First-principles data

Compound; Space group; System; Theory; Remark; Result; lab value
InSbS₂; P4/mmm, #123; -; PBEsol; -; frequency of the lowest Γ-point optical mode (negative values denote imaginary frequencies) 54.23 1/cm; -
Al2PSbO8; Cmmm; -; PBEsol; -; "frequency of the lowest Γ-point optical mode (negative values denote imaginary frequencies) 165.7 1/cm; mean high-frequency relative permittivity 3.874; long-wavelength index of refraction (isotropic average) 1.968"; -
hexagonal InN; -; -1.6% uniaxial strain along [11-20]; r2SCAN; -; frequency of the lowest Γ-point optical mode (negative values denote imaginary frequencies) 84.63 1/cm; -
InPbSb; P6₃mc, #186; -; WC; -; frequency of the lowest Γ-point optical mode (negative values denote imaginary frequencies) 37.85 1/cm; -
Cu₂HgSiS₂Se₂; Fmm2, #42; -; PBEsol; -; "frequency of the lowest Γ-point optical mode (negative values denote imaginary frequencies) 33.01 1/cm; κ_l,avg (300 K) 1.609 W/mK; direction-averaged lattice contribution to the thermal conductivity at 300 K with every element isotopically pure 1.621 W/mK"; -
ordered K₀.₅Na₀.₅CuSe; P3̄m1, #164; -; HSE06; -; frequency of the lowest Γ-point optical mode (negative values denote imaginary frequencies) 49.72 1/cm; -
Zr₂BiSb; R3m, #160; -1.5% uniaxial strain along [0001]; PBEsol; -; frequency of the lowest Γ-point optical mode (negative values denote imaginary frequencies) 108.5 1/cm; -
La2Pt; I4/mcm; -; HSE06; -; frequency of the lowest Γ-point optical mode (negative values denote imaginary frequencies) 27.12 1/cm; -
HfRhCuAl; F4̄3m, #216; -; HSE06; -; frequency of the lowest Γ-point optical mode (negative values denote imaginary frequencies) 100.5 1/cm; -
ordered InP₀.₅Sb₀.₅; R3m, #160; -; LDA; -; frequency of the lowest Γ-point optical mode (negative values denote imaginary frequencies) 29.08 1/cm; -
Zr₂Nb₂CN₃; Cmmm, #65; -; PET-OMat-S (machine-learned potential); -; frequency of the lowest Γ-point optical mode (negative values denote imaginary frequencies) 28.62 1/cm; -
AgAlSnS₄; I4̄, #82; -; PBEsol; -; frequency of the lowest Γ-point optical mode (negative values denote imaginary frequencies) 58.06 1/cm; -
Pd₃Au; I4/mmm, #139; at 4 GPa; HSE06; -; frequency of the lowest Γ-point optical mode (negative values denote imaginary frequencies) 123.8 1/cm; -
BaAu₂Bi₂; P2₁/m, #11; -; r2SCAN; -; frequency of the lowest Γ-point optical mode (negative values denote imaginary frequencies) 27.49 1/cm; -
Ca₂LaTaO₆; R3̄, #148; -; SevenNet-l3i5+D3(BJ) (machine-learned potential); -; frequency of the lowest Γ-point optical mode (negative values denote imaginary frequencies) 107.3 1/cm; -
ordered Ba₀.₅Ca₀.₅F; R3̄m, #166; +1.6% uniaxial strain along [11-20], other dimensions held; SevenNet-l3i5+D3(BJ) (machine-learned potential); -; frequency of the lowest Γ-point optical mode (negative values denote imaginary frequencies) 89.23 1/cm; -
Ti₆Al₂C; Fm3̄m, #225; -; MACE-MPA-0 (machine-learned potential); -; frequency of the lowest Γ-point optical mode (negative values denote imaginary frequencies) 127.0 1/cm; -
MnS2; R-3m; -; vdW-DF-cx; -; frequency of the lowest Γ-point optical mode (negative values denote imaginary frequencies) 250.5 1/cm; -
CrCu₅; P4/mmm, #123; -; MACE-MPA-0 (machine-learned potential); not the ground state; frequency of the lowest Γ-point optical mode (negative values denote imaginary frequencies) 78.50 1/cm; -
ScAgZrS₄; Imma, #74; -; PET-OMAD-S (machine-learned potential); -; "frequency of the lowest Γ-point optical mode (negative values denote imaginary frequencies) 65.50 1/cm; κ_l,avg (300 K) 2.443 W/mK; direction-averaged lattice contribution to the thermal conductivity at 300 K with every element isotopically pure 2.452 W/mK"; -
BeZn₄Se₃Te₂; Imm2, #44; -1.5% uniaxial strain along [010], other dimensions held; PBEsol; -; "frequency of the lowest Γ-point optical mode (negative values denote imaginary frequencies) 43.87 1/cm; mean high-frequency relative permittivity 7.849; long-wavelength index of refraction (isotropic average) 2.801"; -
In5PAs4; I-4; -; r2SCAN; -; "frequency of the lowest Γ-point optical mode (negative values denote imaginary frequencies) 63.10 1/cm; κ_l,avg (300 K) 28.07 W/mK; phonon thermal conductivity perpendicular to the c-axis at 300 K 27.98 W/mK; c-axis lattice thermal conductivity at 300 K 28.27 W/mK; direction-averaged lattice contribution to the thermal conductivity at 300 K with every element isotopically pure 28.13 W/mK"; InAs0.8P0.2 (alloy, F-43m): thermal conductivity = 0.15 W/(cm K), or 15 W/(m K) (polycrystal, 300 K, melt-grown)
Mg2La2Ag3AuGa2; C2; -; PBEsol; -; frequency of the lowest Γ-point optical mode (negative values denote imaginary frequencies) 26.31 1/cm; -
SiO₂; P2₁/c, #14; -; PET-OMat-S+D3(BJ) (machine-learned potential); -; frequency of the lowest Γ-point optical mode (negative values denote imaginary frequencies) 52.95 1/cm; -